Simulation summary

Formula  Space group  Method  Result
YMnF7  P21/c, monoclinic  r²SCAN+U  field gradient Vzz (Y) -6.00 ×10²¹ V/m²; field gradient's asymmetry (Y) 0.31; field gradient Vzz (Mn) -0.67 ×10²¹ V/m²; field gradient's asymmetry (Mn) 0.29; quadrupole coupling size (Mn) 5.38 MHz; highest NQR line (Mn) 1.59 MHz
HfWB2  Amm2, orthorhombic  r2SCAN  field gradient Vzz (Hf) 1.55 ×10²¹ V/m²; field gradient's asymmetry (Hf) 0.06; quadrupole coupling size (Hf) 127 MHz; highest NQR line (Hf) 27.1 MHz; field gradient Vzz (W) 10.4 ×10²¹ V/m²; field gradient's asymmetry (W) 0.27
SrSbSe2F  P4/nmm, tetragonal  r²SCAN+rVV10  field gradient Vzz (Sr) 3.17 ×10²¹ V/m²; field gradient's asymmetry (Sr) 0.00; quadrupole coupling size (Sr) 23.4 MHz; highest NQR line (Sr) 3.90 MHz; field gradient Vzz (Sb) -16.9 ×10²¹ V/m²; field gradient's asymmetry (Sb) 0.00
potassium thioarsenite  P213, cubic  r²SCAN+rVV10  field gradient Vzz (As) -18.6 ×10²¹ V/m²; field gradient's asymmetry (As) 0.00; quadrupole coupling size (As) 140 MHz; highest NQR line (As) 69.9 MHz; field gradient Vzz (S) 17.1 ×10²¹ V/m²; field gradient's asymmetry (S) 0.10
La2YCu2Al7  R-3m  r2SCAN  field gradient Vzz (Cu) -0.87 ×10²¹ V/m²; field gradient's asymmetry (Cu) 0.00; quadrupole coupling size (Cu) 4.64 MHz; highest NQR line (Cu) 2.32 MHz
LaMg2Pt  Cmcm  r2SCAN  field gradient Vzz (La) 7.72 ×10²¹ V/m²; quadrupole coupling size (La) 38.5 MHz; highest NQR line (La) 8.19 MHz; field gradient Vzz (Mg) -0.78 ×10²¹ V/m²; field gradient's asymmetry (Mg) 0.73
TiRhPt3  C2/m, monoclinic  r2SCAN  field gradient Vzz (Ti) -1.05 ×10²¹ V/m²; field gradient's asymmetry (Ti) 0.96; quadrupole coupling size (Ti) 6.29 MHz; highest NQR line (Ti) 1.21 MHz; field gradient Vzz (Rh) -3.57 ×10²¹ V/m²
cubic potassium hexabromostannate  Fm-3m, cubic  r²SCAN+rVV10  field gradient Vzz (K) 0.00 ×10²¹ V/m²; field gradient Vzz (Sn) 0.00 ×10²¹ V/m²; field gradient Vzz (Br) 34.7 ×10²¹ V/m²; field gradient's asymmetry (Br) 0.00; quadrupole coupling size (Br) 259 MHz; highest NQR line (Br) 129 MHz
Nb4CoAs  P4/mcc, tetragonal  r2SCAN  field gradient Vzz (Nb) 4.46 ×10²¹ V/m²; field gradient's asymmetry (Nb) 0.83; quadrupole coupling size (Nb) 34.5 MHz; highest NQR line (Nb) 5.42 MHz; field gradient Vzz (Co) 5.02 ×10²¹ V/m²; field gradient's asymmetry (Co) 0.00
Sr2MgCu3Sb4  P-4m2, tetragonal  r2SCAN  field gradient Vzz (Sr) 1.79 ×10²¹ V/m²; field gradient's asymmetry (Sr) 0.08; quadrupole coupling size (Sr) 13.2 MHz; highest NQR line (Sr) 2.20 MHz; field gradient Vzz (Mg) -0.34 ×10²¹ V/m²; field gradient's asymmetry (Mg) 0.00
La2NS  R-3m, rhombohedral  r2SCAN  field gradient Vzz (La) 0.11 ×10²¹ V/m²; field gradient's asymmetry (La) 0.00; quadrupole coupling size (La) 0.539 MHz; highest NQR line (La) 0.115 MHz; field gradient Vzz (N) 0.29 ×10²¹ V/m²; field gradient's asymmetry (N) 0.00
La2ScRh4Sb3  P-4m2  r2SCAN  field gradient Vzz (La) 5.45 ×10²¹ V/m²; field gradient's asymmetry (La) 0.03; quadrupole coupling size (La) 27.2 MHz; highest NQR line (La) 5.82 MHz; field gradient Vzz (Sc) 3.41 ×10²¹ V/m²; field gradient's asymmetry (Sc) 0.00
CdIn2GeAs4  I-42m, tetragonal  r²SCAN+rVV10  field gradient Vzz (Ge) 0.024 ×10²¹ V/m²; field gradient's asymmetry (Ge) 0.00; quadrupole coupling size (Ge) 0.114 MHz; highest NQR line (Ge) 0.019 MHz; field gradient Vzz (As) 12.5 ×10²¹ V/m²; field gradient's asymmetry (As) 0.56
CaAlAs  Cmcm, orthorhombic  r2SCAN  field gradient Vzz (Ca) -0.62 ×10²¹ V/m²; field gradient's asymmetry (Ca) 0.05; quadrupole coupling size (Ca) 0.607 MHz; highest NQR line (Ca) 0.130 MHz; field gradient Vzz (Al) 3.42 ×10²¹ V/m²; field gradient's asymmetry (Al) 0.86
ordered Mg0.25Zn0.75S  I-42m, tetragonal  r2SCAN  field gradient Vzz (Mg) 0.008 ×10²¹ V/m²; field gradient's asymmetry (Mg) 0.00; quadrupole coupling size (Mg) 0.040 MHz; highest NQR line (Mg) 0.012 MHz; field gradient Vzz (S) -4.16 ×10²¹ V/m²; field gradient's asymmetry (S) 0.11
Y2MgGa9  P4/mmm, tetragonal  r2SCAN  field gradient Vzz (Y) 0.64 ×10²¹ V/m²; field gradient's asymmetry (Y) 0.00; field gradient Vzz (Mg) 0.06 ×10²¹ V/m²; field gradient's asymmetry (Mg) 0.00; quadrupole coupling size (Mg) 0.265 MHz; highest NQR line (Mg) 0.080 MHz
Na8VP4  Fd-3m  r2SCAN  field gradient Vzz (V) 0.00 ×10²¹ V/m²; field gradient Vzz (P) -0.93 ×10²¹ V/m²; field gradient's asymmetry (P) 0.00
Ca3Fe4P4  I-43m, cubic  r2SCAN  field gradient Vzz (P) -2.96 ×10²¹ V/m²; field gradient's asymmetry (P) 0.00
KAgY2F8  Pmmm, orthorhombic  r2SCAN  field gradient Vzz (K) -2.77 ×10²¹ V/m²; field gradient's asymmetry (K) 0.05; quadrupole coupling size (K) 4.04 MHz; highest NQR line (K) 2.02 MHz; field gradient Vzz (Ag) -4.57 ×10²¹ V/m²; field gradient's asymmetry (Ag) 0.03
RhPtSb6  C2/m, monoclinic  r²SCAN+rVV10  field gradient Vzz (Rh) -2.16 ×10²¹ V/m²; field gradient's asymmetry (Rh) 0.28
ordered Ba0.5Sr0.5CuAs  P-3m1, trigonal  r2SCAN  field gradient Vzz (As) -5.80 ×10²¹ V/m²; field gradient's asymmetry (As) 0.00; quadrupole coupling size (As) 43.6 MHz; highest NQR line (As) 21.8 MHz
Y2Al3  Immm, orthorhombic  r2SCAN  field gradient Vzz (Y) -1.02 ×10²¹ V/m²; field gradient's asymmetry (Y) 0.56
SrNp4O12  C2/m, monoclinic  r²SCAN+U  field gradient Vzz (Sr) 5.43 ×10²¹ V/m²; field gradient's asymmetry (Sr) 0.50; quadrupole coupling size (Sr) 40.1 MHz; highest NQR line (Sr) 6.54 MHz
Li3Pb2NpSe6  C2/m, monoclinic  r²SCAN+rVV10  field gradient Vzz (Pb) 1.87 ×10²¹ V/m²; field gradient's asymmetry (Pb) 0.29
NaSnSbTe3  P3m1, trigonal  r²SCAN+rVV10  field gradient Vzz (Sb) 0.96 ×10²¹ V/m²; field gradient's asymmetry (Sb) 0.00; quadrupole coupling size (Sb) 12.6 MHz; highest NQR line (Sb) 3.77 MHz
MnCo3Pt4  Pmma, orthorhombic  r2SCAN  field gradient Vzz (Mn) -1.14 ×10²¹ V/m²; quadrupole coupling size (Mn) 9.09 MHz; highest NQR line (Mn) 2.71 MHz
La3CrN5  I4/mcm, tetragonal  r2SCAN  field gradient Vzz (Cr) -1.33 ×10²¹ V/m²; field gradient's asymmetry (Cr) 0.00; quadrupole coupling size (Cr) 4.83 MHz; highest NQR line (Cr) 2.42 MHz
DyAuAl  Pnma, orthorhombic  r2SCAN  field gradient Vzz (Al) 1.70 ×10²¹ V/m²; field gradient's asymmetry (Al) 0.24; quadrupole coupling size (Al) 6.02 MHz; highest NQR line (Al) 1.78 MHz
Rb2GeI2Cl2  I4/mmm  r²SCAN+rVV10  field gradient Vzz (Rb) 0.61 ×10²¹ V/m²; field gradient's asymmetry (Rb) 0.00; quadrupole coupling size (Rb) 1.97 MHz; highest NQR line (Rb) 0.985 MHz; field gradient Vzz (Ge) -4.79 ×10²¹ V/m²; field gradient's asymmetry (Ge) 0.00
Fe4Zn5  I4/mmm, tetragonal  r2SCAN  field gradient Vzz (Fe) -2.57 ×10²¹ V/m²; field gradient's asymmetry (Fe) 0.62
ordered CeOI0.75Br0.25  P4mm, tetragonal  r²SCAN+rVV10  field gradient Vzz (Br) -7.32 ×10²¹ V/m²; field gradient's asymmetry (Br) 0.16; quadrupole coupling size (Br) 54.6 MHz; highest NQR line (Br) 27.4 MHz
Sr2CoGaO5  Cmc21  r²SCAN+U  field gradient Vzz (Co) 15.2 ×10²¹ V/m²; field gradient's asymmetry (Co) 0.17; quadrupole coupling size (Co) 154 MHz; highest NQR line (Co) 32.9 MHz; field gradient Vzz (Ga) 5.62 ×10²¹ V/m²; field gradient's asymmetry (Ga) 0.25